crystal, case, functional, binding energy for C_N⁺¹ + C_N⁺¹ -> (C_N–C_N)⁺² (energy released on pairing) [eV], binding energy for C_N⁰ + C_N⁰ -> (C_N–C_N)⁰ (energy released on pairing) [eV], binding energy for C_N⁻¹ + C_N⁰ -> (C_N–C_N)⁻¹ (energy released on pairing) [eV], binding energy for C_N⁻¹ + C_N⁻¹ -> (C_N–C_N)⁻² (energy released on pairing) [eV]
AlN, pair made of nitrogen-site carbon and nitrogen-site carbon (CN–CN), HSE06, 2.09, 0.60, 0.50, -0.57